DFT results

Q: What does r2SCAN+SOC give for La3PAs2 (space group Immm)?
A: The unit cell volume (12 atoms) is 350.2 Å³.

Task: estimate the r²SCAN result for Ba2SmRuO6 (space group Fm-3m, no. 225).
Answer: unit cell volume 604.0 Å³, number of atoms in the cell 40 and volume per atom 15.10 Å³

Task: estimate the B3LYP result for MgCdHg2Te4 (space group I-42m, no. 121).
Answer: unit cell volume 590.7 Å³, number of atoms in the cell 16 and volume per atom 36.92 Å³

Q: What does r²SCAN give for Cd3ZnS3Se (space group Ima2)?
A: The unit cell volume is 787.8 Å³ and the number of formula units Z is 4.

Task: estimate the PBEsol+D3 result for defect chalcopyrite cadmium aluminum selenide (space group I-4, no. 82).
Answer: unit cell volume (Z = 2) 341.8 Å³ and volume per atom 24.41 Å³

Q: What does r2SCAN+rVV10 give for SnPb5O8 (space group P-1, no. 2)?
A: The unit cell volume is 247.7 Å³ and the number of atoms in the cell is 14.

Q: What does PET-OMat-S (machine-learned potential) give for Ga4AlN3P2 (space group C2, no. 5)?
A: The unit cell volume (20 atoms) is 294.5 Å³.

Q: What does MACE-MPA-0+D3(BJ) (machine-learned potential) give for BaAl2PbO6 (space group I-42m, no. 121)?
A: The unit cell volume is 228.7 Å³ and the number of formula units Z is 2.